crystal & symmetry & functional & mean distance from Se to its 4 nearest neighbours [Å] \\
\hline
CuHg$_{2}$GaTe$_{2}$SeS & P1, triclinic & r2SCAN & 2.574 \\